DFT results

* hexagonal K-Pd compound KPd2 [P63/mmc]: r²SCAN cell volume (24 atoms) 481.0 Å³
* orthorhombic potassium lanthanum hafnium oxide (KLaHf2O6) [Pmm2]: optB88-vdW unit cell volume (Z = 1) 140.1 Å³